With r²SCAN, we obtain for the GaTi$_{8}$N$_{4}$ (310) surface (I4/m) (outermost layer Ti, subsurface Ti) a vertical relaxation of surface titanium (negative towards the centre of the slab) of -0.07 Å.
Calculations on the CaVO$_{2}$ (21$\bar{3}$4) surface (R$\bar{3}$m) (outermost layer CaVO$_{2}$, subsurface CaVO$_{2}$) with r2SCAN+U yield a vertical relaxation of surface oxygen (negative towards the centre of the slab) of -0.10 Å, a vertical relaxation of surface calcium (negative towards the centre of the slab) of 0.05 Å and a vertical relaxation of surface vanadium (negative towards the centre of the slab) of -0.23 Å.
With r²SCAN, we obtain for the (100) surface of YRuO3 (Pnma) (ending in 2 O over Y) a vertical relaxation of surface oxygen (negative towards the centre of the slab) of -0.14 Å.
Calculations on the Be$_{2}$TeSe (110) surface (P$\bar{4}$m2) (outermost layer half a plane of Be, subsurface TeSe) with r²SCAN yield a vertical relaxation of surface beryllium (negative towards the centre of the slab) of -1.70 Å.